BEEF-vdW predicts that CuNiGe3O8 (Cm, monoclinic) (-2.25% isotropic strain within the (100) plane) has a net magnetization of 0.2 Bohr magnetons per atom.

r2SCAN gives Pt5As2 (C2/c, monoclinic) a number of electrons in occupied 5d states per Pt atom of 8.9, a centroid of the occupied Pt 5d PDOS (EF = 0) of -3.57 eV, a number of electrons in occupied 4s states per As atom of 1.7, a centroid of the occupied As 4s PDOS (EF = 0) of -12.37 eV, a number of electrons in occupied 4p states per As atom of 3.3 and a centroid of the occupied As 4p PDOS (EF = 0) of -5.41 eV.

PBEsol predicts that ordered V3W0.5Mo0.5 (P4/mmm, tetragonal) has a resistivity ρ at 300 K of 14 micro-ohm cm.

r²SCAN+rVV10 predicts that Pb3TcO6 (Cmc21, orthorhombic) has a c-axis electron effective mass of 1.2 m₀, an effective mass of electrons along the crystallographic a axis of 5.7 m₀ and an electron effective mass me* along the b direction of 7.7 m₀.